Calculated properties

With HSE06+BSE, we obtain for Sr$_{3}$STe$_{2}$ (space group P$\bar{3}$m1) a refractive index n at 589 nm with electron-hole interaction of 2.676.
With G0W0+BSE, we obtain for double perovskite ScBa$_{2}$SbO$_{6}$ a refractive index n at 589 nm with electron-hole interaction of 2.087.